crystal, space group, method, result
dilead oxycarbonate, No. 19, r²SCAN, unit cell volume 450.5 Å³; number of atoms in the cell 28
Cd₄Fe₁₆V₃O₃₂, No. 160, r2SCAN+U, unit cell volume (hexagonal axes) 1902 Å³; number of formula units Z 3; volume per atom 11.53 Å³